Computed values

Cs₂CdO₂ (space group I4/mmm) / DFT (PBEsol) / volume 27.3 Å³/atom